DFT-HSE06 gives HfSi in F-43m a calculated band gap of 0.55 eV. BLYP gives AlO₃Pr in R-3c (remark: 4f levels left out) a calculated band gap of 4.23 eV.